BaPdBi (space group P-6m2, #187), (0001) face / r²SCAN / specific surface energy: 0.75 J m-2
Cs2MgCl4 (space group Pnma), (011) surface / r2SCAN+rVV10 / specific surface energy: 0.23 J m-2
NbIrSi (space group Pnma, #62), (001) face, Nb termination above Si / r²SCAN / specific surface energy: 3.01 J m-2
TiNbGaGe3 (space group C2), (100) surface / r²SCAN / specific surface energy: 1.52 J m-2
Ta2W (space group I4/mmm, #139), (001) face, t_film = 14.6 Å / HSE (remark: doubtful: it includes the strain energy of another functional's geometry) / specific surface energy: 2.79 J m-2
zinc blende gallium arsenide (space group F-43m, #216), (100) face / r2SCAN+rVV10 / specific surface energy: 1.11 J m-2 [experimental value: GaAs (F-43m): surface energy 0.73 J/m² (single crystal, (110) face, indentation bend fracture)]
C9H7NaO7 (space group P-1, #2), (010) face, H termination above O / r2SCAN+rVV10 / specific surface energy: 0.23 J m-2
O3-sodium chromite (space group R-3m, #166), (10-11) face, a half-occupied layer of Na termination above O / r2SCAN+U / specific surface energy: 1.58 J m-2